Simulation summary

- Ba2Eu(AsO4)2 [#166]: r2SCAN electron effective mass 0.43 m₀
- Sr4Li4AsPBi2 [#187]: TASK electron effective mass 0.42 m₀
- C7H7CuNO6 [#15]: r2SCAN+rVV10 electron effective mass 4.60 m₀
- C7H8MnO7 [P3221]: r2SCAN+rVV10 electron effective mass 32.00 m₀
- As2S5 [#43]: LDA electron effective mass 0.63 m₀
- Co2Cr3O12 [#60]: r2SCAN+U electron effective mass 2.00 m₀
- Ba2MgTeO6 [#225]: r2SCAN electron effective mass 0.38 m₀
- InSH [Pm], +2% uniaxial strain along [001]: r2SCAN+D3(BJ) electron effective mass 0.32 m₀
- Be3PbS3Se [#156]: MGGAC electron effective mass 1.01 m₀
- C2H10N2O5 [P21212], at 4 GPa: HSE06+D3(BJ) electron effective mass 1.53 m₀
- CaCuTeF [#129]: vdW-DF3-opt2 (remark: doubtful) electron effective mass 0.24 m₀
- SbTeSe [#12]: PBEsol (remark: doubtful: the gap is so narrow that the bands may be inverted) electron effective mass 0.15 m₀